Calculated properties

crystal; experimental value; functional; ΔEf [eV atom⁻¹]
chalcopyrite copper gallium telluride; formation enthalpy = -168.2 kJ/mol; revPBE+D3; -0.1